DFT results

[MACE-MPA-0 (machine-learned potential)] rhombohedral Ga2SbBi in #160 (remark: without LO-TO splitting): highest optical phonon frequency at Γ = 190 cm^-1